Calculated properties

S in place of Si at the interface of β-Si3N4 on Si(111), 1.95×10¹⁴ per cm² by r²SCAN (remark: another sort of site lies lower; a lone dopant may differ; an idealized interface; this method failed its lab check) → substitutional impurity energy on the Si site in bulk β-Si3N4, relative to the main interface site 7.85 eV, substitutional impurity energy on the N site in bulk β-Si3N4, relative to the main interface site 3.08 eV
As in place of Si at the interface of C49-TiSi2(021) on Si(110), 1.19×10¹⁴ per cm² by HSE06 (remark: the contact is strongly strained; an idealized interface; the same calculation in r2SCAN failed its lab check) → relative energy when substituting for Si in the bulk-like region of Si (main interface site = 0) 1.21 eV, E_rel (substitutional, Si atomic layer 3, main interface site = 0) 0.79 eV, energy with respect to the main interfacial site when replacing Si in the first atomic layer of silicon 0.00 eV, substitutional impurity energy on the Si site in bulk C49-TiSi2, relative to the main interface site 0.94 eV